With HSE06+D3(BJ), we obtain for PTeS2 (space group P1) a unit cell volume (Z = 2) of 212.5 Å³.

With PBEsol, we obtain for C3Si5Ge8 (space group R3m) a unit cell volume (hexagonal axes) of 851.5 Å³ and a number of formula units Z of 3.

With PBEsol, we obtain for wurtzite gallium phosphide (space group P63mc) a unit cell volume of 80.26 Å³, a number of atoms in the cell of 4 and a volume per atom of 20.06 Å³.

Calculations on Na2SnSTe2 (space group P3m1) with PET-OMAD-S (machine-learned potential) yield a unit cell volume (6 atoms) of 160.8 Å³.

With r2SCAN+rVV10, we obtain for Al2LiO2N (space group Pmc21) a unit cell volume (24 atoms) of 241.4 Å³ and a volume per atom of 10.06 Å³.

With r2SCAN, we obtain for Ta2ZrP (space group Cmcm) a unit cell volume (Z = 4) of 279.4 Å³.

With PBE+U, we obtain for CoScBa3O6 (space group R-3c) a unit cell volume (hexagonal axes) of 997.9 Å³ and a number of atoms in the cell of 66.

With HSE06, we obtain for Ga5NaO8 (space group P4332) a unit cell volume (Z = 4) of 576.2 Å³ and a volume per atom of 10.29 Å³.

With r2SCAN, we obtain for AuPd3Ba2Ge4 (space group P-4m2) a unit cell volume of 214.9 Å³, a number of atoms in the cell of 10 and a volume per atom of 21.49 Å³.

With MACE-MPA-0 (machine-learned potential), we obtain for magnesium silicon nitride (space group P-6m2) a unit cell volume of 41.58 Å³, a number of formula units Z of 1 and a volume per atom of 10.40 Å³.

With r2SCAN, we obtain for AlAu4La2Si3 (space group P-4m2) a unit cell volume of 198.2 Å³ and a number of formula units Z of 1.

Calculations on In3Ca4 (space group R-3) with PET-OMat-S (machine-learned potential) yield a unit cell volume (hexagonal axes) of 1264 Å³, a number of formula units Z of 6 and a volume per atom of 30.09 Å³.

Calculations on AuCuV10 (space group C2/m) with HSE06 yield a unit cell volume (Z = 2) of 319.0 Å³.

Calculations on Sn3CeS8 (space group Pm-3m) with PBEsol yield a unit cell volume of 264.7 Å³, a number of formula units Z of 1 and a volume per atom of 22.06 Å³.

Calculations on Ga3InS4 (space group P3m1) with PBE+D3(BJ) yield a unit cell volume of 180.8 Å³ and a number of formula units Z of 1.

With r2SCAN, we obtain for Na2SiSe3 (space group C2/m) a unit cell volume of 675.6 Å³, a number of formula units Z of 4 and a volume per atom of 28.15 Å³.